DFT results

We ran r2SCAN on Sr₂Ag(PO₄)₂ (C2/m) and found that its energy of formation is -2.58 eV/atom.